First-principles data

VCoSi (#216) by GGA-PBEsol -> cell volume (Z = 4) 154.1 Å³